DFT results

V2Rh3Pd3 (Pmmm)
functional: r2SCAN + SOC
m_orb(V) for M ∥ c: -0.013 Bohr magnetons
V orbital moment for magnetization along the a axis: -0.015 Bohr magnetons

SrPuO₂(SeO₃)₂ (P1̄)
functional: r2SCAN+U
electron occupation of the 6d subshell per plutonium atom: 1.5
barycentre of the filled part of the Pu 6d band referenced to the valence band edge Ev: -3.89 eV
electron occupation of the 5f subshell per plutonium atom: 4.8
barycentre of the filled part of the Pu 5f band referenced to the valence band edge Ev: -2.18 eV
electron occupation of the 4p subshell per selenium atom: 2.1
barycentre of the filled part of the Se 4p band referenced to the valence band edge Ev: -4.49 eV

Zr4CoN2 (Cmcm)
functional: r²SCAN
N NQCC (absolute value): 0.171 MHz
highest NQR transition frequency for N: 0.132 MHz

Mn₃PtS₈ (R3̄m)
functional: r2SCAN+rVV10
principal EFG component Vzz at the Mn site: -0.74 ×10²¹ V/m²
asymmetry parameter η of the Mn EFG tensor: 0.84
Mn NQCC (absolute value): 5.94 MHz
highest NQR transition frequency for Mn: 1.61 MHz

Pt₇In₃ (C2/m)
functional: r²SCAN
elastic stiffness C46: -11.6 GPa

Sc2MoAlGa2 (C2/m)
functional: HSE06
bulk modulus: 117 GPa

TaCu2Al (P4/mmm), on the lattice of TaCo2Al
functional: MGGAC
Fermi velocity averaged over the Fermi surface: 6.300 10⁵ m/s

P42/mnm RuO2(100) on R-3m KNdS2(10-14)
functional: r2SCAN+rVV10
shortest nearest-neighbour distance across the interface: 2.30 Å
interfacial dipole shift: 1.47 eV